Computed values

* HfZrSnN (P-6m2): r2SCAN meta-GGA ε_1 at 633 nm 2.6, imaginary dielectric function ε_2(633 nm) 18
* CaNi2Cu3 (P6/mmm): r2SCAN meta-GGA ε_1 at 633 nm -5.0, imaginary dielectric function ε_2(633 nm) 16
* BaSn2Ge2 (I4/mmm): r2SCAN meta-GGA ε_1 at 633 nm -2.9, imaginary dielectric function ε_2(633 nm) 25
* Fr3Ag2Br7 (I4/mmm): r2SCAN+rVV10 ε_1 at 633 nm 0.24, imaginary dielectric function ε_2(633 nm) 1.4
* In3Te (Imm2): r2SCAN+rVV10 ε_1 at 633 nm 1.2, imaginary dielectric function ε_2(633 nm) 44
* Hf2FeSi2 (P4/mbm): r2SCAN meta-GGA ε_1 at 633 nm 5.6, imaginary dielectric function ε_2(633 nm) 19
* Sr2Pd (Pnma): r2SCAN meta-GGA ε_1 at 633 nm -6.1, imaginary dielectric function ε_2(633 nm) 8.4
* RhPdGa2 (P4/mmm): r2SCAN meta-GGA ε_1 at 633 nm 0.28, imaginary dielectric function ε_2(633 nm) 11
* Y3ZnS2 (Immm): r2SCAN meta-GGA ε_1 at 633 nm 0.62, imaginary dielectric function ε_2(633 nm) 13
* PdPt5Cu4 (P4/mmm): r2SCAN meta-GGA ε_1 at 633 nm -14, imaginary dielectric function ε_2(633 nm) 18
* Sr3YPt8 (R3m): r2SCAN meta-GGA ε_1 at 633 nm -3.7, imaginary dielectric function ε_2(633 nm) 21
* SrGe (Cmcm): r2SCAN meta-GGA ε_1 at 633 nm 12, imaginary dielectric function ε_2(633 nm) 11
* La3Cu2Si4 (C2/m): r2SCAN meta-GGA ε_1 at 633 nm 2.8, imaginary dielectric function ε_2(633 nm) 16
* LaGa4Al2 (Immm): r2SCAN meta-GGA ε_1 at 633 nm 0.70, imaginary dielectric function ε_2(633 nm) 35
* CeW2Si2C (P4/mmm): r2SCAN meta-GGA ε_1 at 633 nm 7.3, imaginary dielectric function ε_2(633 nm) 20
* Ba3In8Sn3 (Immm): r2SCAN meta-GGA ε_1 at 633 nm -7.7, imaginary dielectric function ε_2(633 nm) 24
* Ag3Bi3SnSe8 (R-3m): r2SCAN+rVV10 ε_1 at 633 nm 32, imaginary dielectric function ε_2(633 nm) 14
* Pt3ZnSi5 (C2/c): r2SCAN meta-GGA ε_1 at 633 nm -3.5, imaginary dielectric function ε_2(633 nm) 10
* CaLa5Pt6 (Immm): r2SCAN meta-GGA ε_1 at 633 nm 4.6, imaginary dielectric function ε_2(633 nm) 18
* Y3Pt4Ga4 (Immm): r2SCAN meta-GGA ε_1 at 633 nm -5.2, imaginary dielectric function ε_2(633 nm) 17
* Ni3Zn (I4/mmm): r2SCAN meta-GGA ε_1 at 633 nm -14, imaginary dielectric function ε_2(633 nm) 22
* Ti3Rh4In (Pmma): r2SCAN meta-GGA ε_1 at 633 nm 9.8, imaginary dielectric function ε_2(633 nm) 17
* Nb14IrPd (Cmmm): r2SCAN meta-GGA ε_1 at 633 nm -11, imaginary dielectric function ε_2(633 nm) 27
* Sr4Ca3Sn3N2 (Cmmm): r2SCAN meta-GGA ε_1 at 633 nm 10, imaginary dielectric function ε_2(633 nm) 10
* Ta2ReBe2 (P4/mbm): r2SCAN meta-GGA ε_1 at 633 nm 8.5, imaginary dielectric function ε_2(633 nm) 25
* NdMg2 (Fd-3m): r2SCAN meta-GGA ε_1 at 633 nm -5.2, imaginary dielectric function ε_2(633 nm) 12
* LaPdCuAl (R3m): r2SCAN meta-GGA ε_1 at 633 nm -6.2, imaginary dielectric function ε_2(633 nm) 10
* La2Rh2Pd4B (P4/mmm): r2SCAN meta-GGA ε_1 at 633 nm 17, imaginary dielectric function ε_2(633 nm) 28
* Ni2HfSi (P63/mmc): r2SCAN meta-GGA ε_1 at 633 nm 4.8, imaginary dielectric function ε_2(633 nm) 13
* La8Te4SeS3 (R-3m): r2SCAN+rVV10 ε_1 at 633 nm -0.90, imaginary dielectric function ε_2(633 nm) 2.9
* Sr2PdAg3Sn4 (P-4m2): r2SCAN meta-GGA ε_1 at 633 nm -8.5, imaginary dielectric function ε_2(633 nm) 7.8
* Sc5PSe5 (C2/m): r2SCAN meta-GGA ε_1 at 633 nm 5.4, imaginary dielectric function ε_2(633 nm) 2.5